First-principles data

According to SCAN+rVV10, LiTiIrSi [F-43m] has a unit cell volume of 207.2 Å³ and a number of formula units Z of 4.
According to r2SCAN, hexagonal InNbTe₂ [#187] has a cell volume V (Z = 1) of 117.0 Å³ and a volume per atom of 29.25 Å³.
At the r2SCAN+rVV10 level, monoclinic TiMo₂S₈ [#12] shows a unit cell volume (Z = 2) of 455.0 Å³.
According to r2SCAN, HgTeS3 [R3c] has a volume of the unit cell (hexagonal axes, Z = 6) of 848.7 Å³ and a volume per atom of 28.29 Å³.
According to r2SCAN, tetragonal Ni₂AuSn [#123] has a unit cell volume (Z = 1) of 57.80 Å³ and a volume per atom of 14.45 Å³.
At the MACE-MPA-0 (machine-learned potential) level, rhombohedral SiSn [#160] shows a volume of the conventional unit cell (hexagonal axes) of 822.9 Å³, a number of atoms in the cell of 30 and a volume per atom of 27.43 Å³.
At the PBEsol level, tetragonal Sn₂GeC [#122] shows a unit cell volume of 341.4 Å³, a number of atoms in the cell of 16 and a volume per atom of 21.34 Å³.
At the r2SCAN level, triclinic Li₃Sc₇Ge₄Mo₁₂S₄₂ [#1] shows a unit cell volume of 1427 Å³, a number of formula units Z of 1 and a volume per atom of 20.99 Å³.
According to MACE-MPA-0 (machine-learned potential), tetragonal BaMgGa [#129] has a unit cell volume (Z = 2) of 190.0 Å³.
According to BEEF-vdW, SnTe2 [P-3m1] has a volume of the conventional unit cell of 98.69 Å³ and a number of formula units Z of 1.
At the r2SCAN level, orthorhombic Sr₂RuO₅ [#64] shows a volume of the unit cell (64 atoms) of 842.9 Å³.
According to r2SCAN, trigonal Y₂ZrN₃ [#164] has a volume of the unit cell of 81.66 Å³ and a number of atoms in the cell of 6.